Formula	Symmetry	Theory	Result
Sc3AgN	I4/mcm	r²SCAN	unit cell volume (Z = 4) 343.0 Å³
Sr5Fe3O10	P4/mmm	r²SCAN	unit cell volume (Z = 1) 243.0 Å³
TaV7	I4/mmm	r²SCAN	unit cell volume 222.4 Å³; number of formula units Z 2
GeTiO4	Cmmm	SevenNet-0 (machine-learned potential)	unit cell volume 123.0 Å³; number of formula units Z 2